Within HSE06 hybrid DFT, Pt3Rh (Pm-3m) (at 4 GPa) is found to have a minimum optical phonon frequency ω_min at the Γ point (imaginary modes negative) of 138.1 1/cm.
LiBaSF (P4/nmm) was studied in r²SCAN+D4, where its minimum optical phonon frequency ω_min at the Γ point (imaginary modes negative) equals 82.99 1/cm, its ⟨ε∞⟩ equals 3.603, its polarization-averaged long-wavelength refractive index equals 1.898 and its birefringence Δn (ne − no) equals -0.067.
r-BN (R3m) (-1.5% uniaxial strain along [11-20]) was studied in r²SCAN+rVV10, where its minimum optical phonon frequency ω_min at the Γ point (imaginary modes negative) equals 758.8 1/cm.
TiAu2 (I4/mmm) (-2.4% biaxial strain in the (100) plane) was studied in r2SCAN meta-GGA, where its minimum optical phonon frequency ω_min at the Γ point (imaginary modes negative) equals 112.1 1/cm.